Computed values

Q: What does r²SCAN+U give for Y2NiPdO6 in P21/c (at 600 K)?
A: The cutoff frequency for 50% of the phonon heat transport is 70 cm-1 and the cutoff frequency for 90% of the phonon heat transport is 239 cm-1.